Q: What does DFT-r2SCAN give for Na2PtP2 [Cmcm]?
A: The unit cell volume is 424.1 Å³ and the number of atoms in the cell is 20.